{"formula": "antiperovskite Ca3AuN", "xc": "r2SCAN", "shear modulus [GPa]": 31.7, "Young's modulus [GPa]": 80.8, "Poisson ratio": 0.27, "density [g/cm³]": 4.96, "hydrostatic bulk modulus [GPa]": 59.8, "universal anisotropy index": 0.38}
{"formula": "HfZrMoZn", "sg": "#99", "xc": "HSE06", "calculated band gap [eV]": 0.00}
{"formula": "Ti5CS4", "sg": "R-3m", "xc": "r2SCAN", "calculated band gap [eV]": 0.00}
{"formula": "HfZr2Pt4Sb4", "sg": "#121", "xc": "r2SCAN", "remark": "signs depend on the cell's orientation", "piezoelectric stress coefficient (e14) [C/m²]": 0.04, "piezoelectric stress coefficient (e36) [C/m²]": 0.06}